Computed values

Formula & Symmetry & Theory & Result \\
\hline
ScO2 & Fm-3m & vdW-DF2 & unit-cell volume (Z = 4) 138.2 Å³; volume per atom 11.52 Å³ \\
P2O3 & P42/mcm & r²SCAN & unit-cell volume 108.4 Å³; number of atoms in the cell 10; volume per atom 10.84 Å³ \\